r2SCAN predicts that Eu3GdP4O16 (Cm) has a P–O nearest-neighbor distance of 1.54 Å, a Gd–O nearest-neighbor distance of 2.36 Å and a Eu–O nearest-neighbor distance of 2.37 Å.
r2SCAN predicts that Hg3Na4CsF12 (Im-3) has a Hg–F nearest-neighbor distance of 2.16 Å, a Na–F nearest-neighbor distance of 2.26 Å and a Cs–F nearest-neighbor distance of 3.12 Å.